Computed values

[LDA] alpha-CO, at 1.5 gigapascals: theoretical band-gap energy = 5.41 eV
[LDA] Pb2ZrTiO6 (space group Pmm2), biaxially strained by +0.75% in the (001) plane: theoretical band-gap energy = 2.23 eV
[HSE06] rutile FeF2 (space group P42/mnm): theoretical band-gap energy = 3.62 eV
[r2SCAN+rVV10] ScCmCl6 (space group C2): theoretical band-gap energy = 3.71 eV
[r²SCAN] Ca3PI3 (space group Pm), cell parameters taken from Cd3PI3: theoretical band-gap energy = 1.36 eV
[r²SCAN] Pt3Si4 (space group Pnma): theoretical band-gap energy = 0.00 eV
[LDA (VWN)] LaBiO2Te (space group I4mm), cell parameters taken from LaYO2Te: theoretical band-gap energy = 0.98 eV
[r²SCAN] SrY2BeO5 (space group Pnma), without spin polarization: theoretical band-gap energy = 3.91 eV
[GGA-PBEsol] BaCu2SiTe3Se (space group Cm): theoretical band-gap energy = 0.59 eV
[r²SCAN] Sr2Ni2SnSi3 (space group Cm), -1.5% uniaxial strain along [100]: theoretical band-gap energy = 0.00 eV
[HSE06] K4ZnSb2 (space group R-3m), biaxially strained by -1% in the (10-10) plane: theoretical band-gap energy = 1.46 eV
[HISS] ZnCdGeSiAs4 (space group I-4) (remark: doubtful): theoretical band-gap energy = 0.52 eV